CdZnS2 (I-42d) / DFT-r2SCAN / formation energy: -0.89 eV atom⁻¹
IrB (I4$_{1}$md) / DFT-PBE / density: 15.70 g/cm3 / energy above the lowest-energy combination of other phases: 21 meV per atom / cohesive energy per atom: 6.99 eV atom⁻¹ / density of states at the Fermi energy: 0.40 per eV per atom